[r²SCAN] NiCoMg in Amm2, #38, (1 0 1) face: specific surface energy = 1.8 J m-2
[r²SCAN] Al₂CoY in Cmcm, #63, (0 1 0) face, top layer Y, then 2 Al: specific surface energy = 1.3 J m-2
[r²SCAN] bismuth tetroxide in C2/c, #15, (1 1 0) face (remark: may be polar): specific surface energy = 1.1 J m-2
[r²SCAN+rVV10] OsTe₃ in Pnnm, #58, (1 0 1) face: specific surface energy = 0.8 J m-2
[r²SCAN+SOC] TiTaAl4 in Cmcm, (010) surface, 6.1 Å film: specific surface energy = 1.9 J m-2
[r²SCAN] AlIn₂N₃ in Cm, #8, (1 0 1) face: specific surface energy = 1.6 J m-2
[HSE06] Bi₄ScMg₂Ba₂ in C2/m, #12, (0 0 1) face, 7.2 Å thick layer (remark: doubtful: it includes the strain energy of another functional's geometry): specific surface energy = 0.4 J m-2
[PBEsol] strontium titanium oxide in P2₁/m, #11, (0 1 0) face, 7.7 Å thick layer: specific surface energy = 0.8 J m-2
[r²SCAN] LaRhSn2 in Cmcm, (001) surface, 9.2 Å film: specific surface energy = 1.0 J m-2
[r²SCAN] Co₆Si₂B in P6̄2m, #189, (202̄1) face: specific surface energy = 2.4 J m-2
[r²SCAN] HfGeI₆ in R3, #146, (112̄6) face: specific surface energy = 0.1 J m-2
[r²SCAN+rVV10] TlNaBr₄ in P2₁/c, #14, (1 1 1) face: specific surface energy = 0.2 J m-2
[r²SCAN] TiTa2C2 in C2/c, (131) surface: specific surface energy = 2.2 J m-2
[r²SCAN] Sr₇Na in Fm3̄m, #225, (2 1 1) face: specific surface energy = 0.3 J m-2
[HISS] Sn₂Mg₂Ca₂Ba in R3̄m, #166, (101̄1) face, 13.0 Å thick layer (remark: doubtful: it includes the strain energy of another functional's geometry): specific surface energy = 0.8 J m-2
[r²SCAN] changchengite (IrBiS), (1 0 0) face: specific surface energy = 1.0 J m-2